First-principles data

r2SCAN+rVV10 gives Tl2HgCl2F2 (I4/mmm) a calculated minimum direct energy gap of 3.14 eV and a calculated E_g^SOC of 2.16 eV.
DFT (r2SCAN) gives SrCaAgAu (F-43m, no. 216) a reflection dip wavelength λ_dip of 620 nm and a reflectance at the dip of 37 %.
DFT (r2SCAN) predicts that ZrRhP (Pnma, no. 62) has a N(E_F) of 0.077 per eV per atom.
DFT (r2SCAN) gives NbIn (P2_1/m, no. 11) an average interband contribution to Im(ε) in the 800–2500 nm range of 33.
SOGGA gives YInSe3 (P2_1/m, no. 11) a hole effective mass m_h* harmonically averaged over directions of 0.396 m₀.
DFT (r2SCAN) gives LaMg2SnSi (I4mm, no. 107) an unscreened Drude plasma energy of 4.42 eV, a lowest unscreened intraband plasma energy over electric-field directions of 3.40 eV, a position of the lowest plasmon resonance of 12.99 eV, an absorptance averaged over the solar spectrum in the opaque limit of 45 %, a visible light transmittance of a 10 nm film of 27 % and a bandwidth of hyperbolic dispersion of 0.00 eV.
DFT (r2SCAN) predicts that the (0001) facet of La2Zn17 (R-3m, no. 166) has a non-dissociative N2 adsorption energy with the r2SCAN functional of -0.32 eV.
DFT (r2SCAN) gives SrMg2RhZn (P4/mmm, no. 123) an unscreened Drude plasma energy of 4.59 eV, a lowest unscreened intraband plasma energy over electric-field directions of 4.53 eV, a position of the lowest plasmon resonance of 10.85 eV, an absorptance averaged over the solar spectrum in the opaque limit of 52 %, a visible light transmittance of a 10 nm film of 36 % and a bandwidth of hyperbolic dispersion of 0.00 eV.
DFT (r2SCAN) gives SrLaCuS3 (Pnma, no. 62) (at 300 K) a frequency ω at which the normalized cumulative κ_L of 100 nm grains reaches 50% of 54 1/cm and a frequency ω at which the normalized cumulative κ_L of 100 nm grains reaches 90% of 114 1/cm.
r2SCAN+rVV10 predicts that Na3PmCl6 (R3, no. 146) has a hole eff. mass (ab plane) of 10 m₀ and a m_h* along c of 6.9 m₀.
hybrid DFT (HSE06) gives InHfTaO6 (P-31c, no. 163) a calculated band gap E_g of 4.63 eV.
r2SCAN with spin–orbit coupling predicts that electrons in Zn2SiO4 (R-3) has a (S²σ/τ)_max at T = 300 K of 2.6 ×10¹⁰ W/(m K² s), a (S²σ/τ)_max at T = 600 K of 7.2 ×10¹⁰ W/(m K² s) and a (S²σ/τ)_max at T = 900 K of 13 ×10¹⁰ W/(m K² s).